Simulation summary

Crystal	Space group	Method	Remark	Total magnetic moment [μB per formula unit]
Ag1 Al3 As2 Se2	P4̄m2	r²SCAN	-	0.00
Hf3 Tl1	R3m	r²SCAN	-	0.00
Fe6 Ga1	C2/m	r²SCAN	-	15.30
Cs2 F6 Mo1 Na1	Fm3̄m	r²SCAN+U	-	3.0
Ag1 Bi1 Ca1	P6₃mc	r²SCAN	-	0.00
Cu1 I1 La1	P3̄m1	PBE	-	0.00
Ag2 Co3 Cu1 Sn2	Pmm2	PBE	another spin order may be lower	3.40
Hf1 N2 V1	P4/mmm	PBE	doubtful; another spin order may be lower	1.55
Fe3PtNi2	Cmmm	r²SCAN	another spin order may be lower	10.56
Li6BaZn2	P-3m1	PBEsol	-	0.00
Mn2 Si2 Sr1	Fmmm	AM05	another spin order may be lower	3.71
Ca6 Co1 Mn2 Ni1 O12	R32	mBJ	not the ground state	11.0
Ti2MnF9	P-3m1	WC	-	6.0
Ge2 Te3	P1	r²SCAN+D4	-	0.00
Cl5 Tl3 Zn1	I4/mcm	HSEsol	-	0.00
MnTi2S6	C2/m	r²SCAN	the magnetic order is undecided	0.00
Mo2SbS2	P21/m	r²SCAN	-	0.00
sulvanite-type copper tantalum sulfide	-	r²SCANh	-	0.00
Sb5 Th3 Zr1	P6₃/mcm	r²SCAN+rVV10	-	0.00
CuFeNi4O8	F-43m	PBE+U	another spin order may be lower	0.99
Ag1 I1 Te1	P4₁	r²SCAN+rVV10	-	0.00
RbScS2	R-3m	r²SCAN+rVV10	-	0.00
Al1 Ir3 Ti2	C2/m	r²SCAN	-	0.00
Fe1 Mn1 V2	P4/mmm	LDA	-	0.28